Computed values

When the In0.4375Al0.5625As0.25P0.75–Al0.0625Ga0.9375As0.875P0.125 heterointerface (substrate: GaAs(001)) is calculated with HSE06 with spin–orbit coupling, the electron barrier from In0.4375Al0.5625As0.25P0.75 into Al0.0625Ga0.9375As0.875P0.125 is -0.0905 eV, the hole barrier from In0.4375Al0.5625As0.25P0.75 into Al0.0625Ga0.9375As0.875P0.125 is -0.532 eV, the theoretical bandgap of In0.4375Al0.5625As0.25P0.75 is 2.08 eV and the theoretical bandgap of Al0.0625Ga0.9375As0.875P0.125 is 1.46 eV.

When monoclinic Pd3Te4 (space group C2/m) is calculated with r2SCAN, the density of electronic states g(E) within roughly 0.4 eV on either side of the Fermi level is 0.492 states/eV per atom, the Voigt–Reuss–Hill shear modulus is 24.88 GPa, the aggregate Young's modulus Y (VRH) is 67.52 GPa, the Poisson's ratio (Hill) is 0.357, the longitudinal wave velocity of the polycrystalline aggregate is 3.663 km s⁻¹ and the shear sound speed (polycrystalline) is 1.727 km s⁻¹.